Calculated properties

Cu2FeCl6 (space group P-1) / r²SCAN+U+rVV10 / net magnetic moment μ 0.0 Bohr magnetons per atom
Ag3RuBr8 (space group C222) / r²SCAN+rVV10 / net magnetic moment μ 0.0 Bohr magnetons per atom
Cs2KEuF6 (space group Fm-3m) / r²SCAN+rVV10 (remark: the magnetic order is undecided) / net magnetic moment μ 0.6 Bohr magnetons per atom
ScCl (scandium monochloride) (space group R-3m) / r²SCAN (remark: the magnetic order is undecided) / net magnetic moment μ 0.4 Bohr magnetons per atom